DFT results

- Cu<sub>2</sub>CdGeSe<sub>3</sub>S in Cm: r2SCAN meta-GGA (remark: signs depend on the cell's orientation) piezoelectric charge coefficient d31 -0.7 pC/N, piezoelectric charge coefficient d32 1.1 pC/N, piezoelectric charge coefficient d33 0.5 pC/N, piezoelectric charge coefficient d35 -0.1 pC/N
- NaNbAs<sub>2</sub>O<sub>7</sub> in P1: HSE06 hybrid DFT computed electronic band gap 4.39 eV
- ordered Ga<sub>0.6</sub>Al<sub>0.4</sub>As<sub>0.2</sub>Sb<sub>0.8</sub> in R3m: DFT (PBEsol) formation energy per atom -0.14 eV/atom
- SrY2Te4 in P2/m: r2SCAN+rVV10 G 22 GPa, Young's modulus 55 GPa
- Fe<sub>2</sub>RuGa in F-43m: r2SCAN meta-GGA G 49.4 GPa, Young's modulus 137 GPa, Poisson's coefficient ν 0.38, density 9.17 g/cm^3, modulus of hydrostatic compression 197 GPa, A<sub>U</sub> 6.2
- nickel monoaluminide (NiAl) in R-3m: r2SCAN meta-GGA density 5.836 g/cm^3, average nearest-neighbor distance 2.484 Å, unit-cell parameter a 2.696 Å, cell parameter along the c axis 11.62 Å, shortest Ni–X distance (X any atom) 2.484 Å; vs observed: NiAl (B2, Pm-3m): density 5.9 g/cm³
- Si2BP in I-42d: r2SCAN meta-GGA average Si vibrational frequency ω<sub>av</sub> 365 1/cm, average B vibrational frequency ω<sub>av</sub> 637 1/cm, average P vibrational frequency ω<sub>av</sub> 349 1/cm
- rhombohedral tetraaluminium tricarbide in R-3m: WC computed minimum direct band gap 1.981 eV
- monoclinic zinc diarsenide, oxygen-for-arsenic substitution, 4e (0.07, 0.74, 0.89): r2SCAN with HSE06 band edges no-phonon line energy for electron trapping by the defect in charge state 0 0.56 eV, reorganisation energy λ for electron capture by a centre of charge 0 0.52 eV, mean energy of the phonons coupled to electron capture by a center of charge 0 12 meV, lower-bound Huang-Rhys factor for capture of an electron by the defect with charge 0 41.5, classical electron capture barrier ΔE<sub>b</sub> (initial charge 0) 0.00 eV
- Pb<sub>4</sub>GeS<sub>5</sub> in I4, (001) biaxial strain, ε = -2.4%: r2SCAN+rVV10 onset of the high-absorption region (α ≥ 10/μm) 1.577 eV, optical reflectance for 589 nm light 45.90 %, 589 nm refractive index 4.825, k at 589 nm 1.321, 193 nm refractive index 1.070, k at 193 nm 1.931
- Hf<sub>2</sub>NbGe<sub>2</sub> in P4/mbm: BEEF-vdW volume per atom 18.2 Å3/atom
- Ti3Pd3Au2 in P4/mmm: r2SCAN meta-GGA ρλ product along the least favorable axis 54.2 ×10⁻¹⁶ Ω m²
- RbNaMgCl<sub>4</sub> in Pmc2<sub>1</sub>: r2SCAN meta-GGA high-frequency dielectric constant ε<sub>∞</sub> (r2SCAN) 2.58
- La3Co2Ga2 in Immm: r2SCAN + spin-orbit coupling magnetic anisotropy energy density 0.22 MJ/m³, magnetic anisotropy energy (MAE) 0.11 meV per magnetic atom
- NiMnO<sub>2</sub>F<sub>2</sub> in P2/c: r2SCAN+U mean atoms-in-molecules (AIM) basin volume for Ni 8.6 Å³, mean atoms-in-molecules (AIM) basin volume for Mn 6.7 Å³, mean atoms-in-molecules (AIM) basin volume for O 11.4 Å³, mean atoms-in-molecules (AIM) basin volume for F 11.3 Å³
- BaH<sub>2</sub>Cl<sub>4</sub> in Fddd: r2SCAN+rVV10 minimum H–Cl interatomic distance 1.55 Å, minimum Ba–Cl interatomic distance 3.13 Å